First-principles data

According to r²SCAN, CaMnPtGe2 (#129) has a root-mean-square Fermi velocity of 5.24 10⁵ m/s.